{"formula": "K2MgZrSe4", "sg": "P2/m", "xc": "r²SCAN", "avg. distance from Se to its 3 NNs [Å]": 2.747}